{"formula": "Ni2Sb", "sg": "C2/m", "xc": "revTPSS", "net spin moment [μB per atom]": 0.00}
{"formula": "La5Zn2O2", "sg": "Ima2", "xc": "r²SCAN+rVV10", "net spin moment [μB per atom]": 0.00}
{"formula": "Rb2UGeTe4", "sg": "P2/m", "xc": "r²SCAN+rVV10", "net spin moment [μB per atom]": 0.00}
{"formula": "Ba10TiRu4O20", "sg": "Fmm2", "xc": "r²SCAN", "net spin moment [μB per atom]": 0.23}